{"compound": "GaIn3P2Sb2", "space_group": "C2", "system": "ε_biax = +1% in the (100) plane", "method": "DFT-r2SCAN", "maximum distance from Ga to its first-shell neighbors [angstrom]": 2.670, "strain component in the direction normal to (100) [%]": -1.048}